Simulation summary

[HSE] FrCuCl2 (Cmcm): calculated least direct gap = 3.59 eV, calculated band gap with spin-orbit coupling = 3.56 eV, calculated least direct gap with spin-orbit coupling = 3.56 eV
[r²SCAN] Zr2ON2 (P1): electrons per atom (filled shells, Zr 4d) = 1.9, band centre from the valence band top (filled shells, Zr 4d) = -3.22 eV, electrons per atom (filled shells, O 2p) = 4.9, band centre from the valence band top (filled shells, O 2p) = -4.02 eV, electrons per atom (filled shells, N 2p) = 4.2, band centre from the valence band top (filled shells, N 2p) = -2.12 eV
[r²SCAN] VMoNi14 (P4/mmm): nearest neighbours (Ni–Ni) = 2.46 Å, nearest neighbours (V–Ni) = 2.48 Å, nearest neighbours (Mo–Ni) = 2.49 Å
[r²SCAN] KSiF5 (Imm2): volume = 17 Å³/atom
[r²SCAN+rVV10] Ba3NbAs3O (Pnma): quadrupole coupling size (O) = 0.210 MHz, highest NQR line (O) = 0.061 MHz
[GGA-PBEsol] W2Cu3Zn (P4/mmm): resistivity at 300 K = 14 μΩ cm
[r²SCAN+rVV10 shifted to the HSE06 gap] CsRbNaP (P-3m1): calculated onset above band gap = 0.25 eV, onset of direct absorption at 10 per μm = 1.95 eV, direct absorption at 589 nm = 33 per μm, efficiency of an ideal solar cell 0.5 μm thick by direct absorption = 24.8 %
[r²SCAN] AgAu5Sb6 (C2/m): absorption of a small sphere in water (400 to 700 nm) = 9.0 μm²/μm³, absorption of a small sphere in water (700 to 1350 nm) = 1.8 μm²/μm³
[r²SCAN] D022-TiGa3 (I4/mmm), no spin: formation energy = -0.4 eV/atom
[r²SCAN] MgPt5P (P4/mmm): formation energy = -0.6 eV/atom
[r²SCAN] KBaAsO4 (Pnma): bulk over shear modulus = 2.56, longitudinal sound speed = 4.27 km/s, transverse sound speed = 2.16 km/s, mean sound speed = 2.42 km/s, Debye temperature = 281 K, minimum lattice thermal conductivity = 0.73 W/(m K)
[r²SCAN+rVV10] Y3PdTe2 (C2/m): elastic constant (C11) = 102 GPa, elastic constant (C12) = 40.2 GPa, elastic constant (C13) = 46.5 GPa, elastic constant (C22) = 96.5 GPa, elastic constant (C23) = 48.4 GPa, elastic constant (C33) = 92.3 GPa
[HSE12s] AuSb (Fm-3m), (110) surface plane, 4.0 Å slab: work function = 4.4 eV
[r²SCAN] Ca2RhPt3Al4 (P-4m2): electrons per atom (filled shells, Rh 4d) = 8.6, band centre from the Fermi level (filled shells, Rh 4d) = -2.63 eV, electrons per atom (filled shells, Pt 5d) = 9.2, band centre from the Fermi level (filled shells, Pt 5d) = -4.01 eV, electrons per atom (filled shells, Al 3p) = 2.2, band centre from the Fermi level (filled shells, Al 3p) = -3.47 eV
[a learned potential, on slabs that it relaxed and DFT didn't] La3NbO7 (Pnma): mean surface energy of the equilibrium shape, from slabs that a learned potential relaxed and DFT didn't = 1.14 J/m², share of the equilibrium shape on its main form of face, from slabs that a learned potential relaxed and DFT didn't = 44 %, flatness of the equilibrium shape, from slabs that a learned potential relaxed and DFT didn't = 1.07, elongation of the equilibrium shape, from slabs that a learned potential relaxed and DFT didn't = 1.06, sphericity of the equilibrium shape, from slabs that a learned potential relaxed and DFT didn't = 0.90
[r²SCAN+rVV10] SrSi6N8(010) [Imm2]/HfO2(010) [Pbca] junction: work of separation = 2.07 J/m², shortest distance across = 1.65 Å, interface dipole = 0.63 eV
[r²SCAN] VCuAu (P4/nmm): states at Fermi level with spin-orbit coupling = 0.50 per eV per atom
[BSE on r²SCAN] LiAlAs2O7 (C2): linear dichroism of the O K edge = 7.11 Mb, depth of the O K edge's first peak under the conduction band by the Bethe-Salpeter equation = 2.3 eV
[r²SCAN+rVV10] Ca2AsAt (R-3m): quadrupole coupling size (As) = 21.8 MHz, highest NQR line (As) = 10.9 MHz, field gradient Vzz (At) = 10.4 ×10²¹ V/m², field gradient's asymmetry (At) = 0.00
[HSE] α-NdB3O6, holes: Seebeck coefficient at 600 K (doping 1e+18 per cm³) = 747 μV/K, Seebeck coefficient at 600 K (doping 1e+19 per cm³) = 548 μV/K, Seebeck coefficient at 600 K (doping 1e+20 per cm³) = 352 μV/K, Seebeck coefficient at 600 K (doping 1e+21 per cm³) = 166 μV/K
[r²SCAN] Nb2FeNiSn2 (I-42d): strongest infrared line = 257 cm-1, strongest infrared line's intensity = 1522 km/mol, total infrared intensity = 5283 km/mol, highest polar longitudinal frequency = 323 cm-1
[G0W0 with spin-orbit coupling] CsTlSiSe3 (C2/m): calculated band gap = 3.4 eV
[r²SCAN] SrMgGaSn2 (I-4m2): absorption of a small sphere in water (400 to 700 nm) = 11 μm²/μm³, absorption of a small sphere in water (700 to 1350 nm) = 5.3 μm²/μm³
[rev-vdW-DF2] rock-salt BaTe (Fm-3m): lattice constant a = 6.998 Å [experiment: a = 7 Å (cF8)]